Q: What does r2SCAN shifted to the HSE06 gap give for K5NbO4Cl2 (space group Amm2)?
A: The refractive index extrapolated to infinite wavelength is 1.63, the ε∞ is 2.65, the n at 589 nm is 1.65, the long-wavelength birefringence is 0.010, the birefringence value (Δn) at λ = 589 nm is 0.011 and the Abbe number (νd) is 42.